K2Cu3RhF12 [C2] | r²SCAN shifted to the HSE06 gap | direct optical absorption onset E_onset at 10 μm⁻¹ 1.64 eV | η_max of an ideal 0.5 μm thick solar cell (direct transitions only) 27.5 %
Rb2KAlH6 [Fm-3m] | r²SCAN shifted to the HSE06 gap | direct optical absorption onset E_onset at 10 μm⁻¹ 5.81 eV | coefficient of direct absorption for 589 nm light 0.00 per μm | η_max of an ideal 0.5 μm thick solar cell (direct transitions only) 0.0 %
MgFe2O4 (magnesium ferrite) [Fd-3m] | r²SCAN+U shifted to the HSE06 gap | direct optical absorption onset E_onset at 10 μm⁻¹ 3.90 eV | coefficient of direct absorption for 589 nm light 0.00 per μm | η_max of an ideal 0.5 μm thick solar cell (direct transitions only) 2.9 %
Cs3RhH6 [Fm-3m] | r²SCAN shifted to the HSE06 gap | direct optical absorption onset E_onset at 10 μm⁻¹ 5.25 eV | coefficient of direct absorption for 589 nm light 0.00 per μm | η_max of an ideal 0.5 μm thick solar cell (direct transitions only) 0.0 %
Fr2KHoCl6 [Fm-3m] | r²SCAN+rVV10 shifted to the HSE06 gap | direct optical absorption onset E_onset at 10 μm⁻¹ 6.85 eV | coefficient of direct absorption for 589 nm light 0.00 per μm | η_max of an ideal 0.5 μm thick solar cell (direct transitions only) 0.0 %
galaxite (manganese aluminate) | r²SCAN+U shifted to the HSE06 gap | direct optical absorption onset E_onset at 10 μm⁻¹ 6.53 eV | coefficient of direct absorption for 589 nm light 0.00 per μm | η_max of an ideal 0.5 μm thick solar cell (direct transitions only) 0.0 %
Cs2LiBiF6 [Fm-3m] | r²SCAN shifted to the HSE06 gap | direct optical absorption onset E_onset at 10 μm⁻¹ 6.84 eV | coefficient of direct absorption for 589 nm light 0.00 per μm | η_max of an ideal 0.5 μm thick solar cell (direct transitions only) 0.0 %
Li4RuIrO6 [C2] | r²SCAN shifted to the HSE06 gap | direct optical absorption onset E_onset at 10 μm⁻¹ 1.14 eV | η_max of an ideal 0.5 μm thick solar cell (direct transitions only) 28.7 %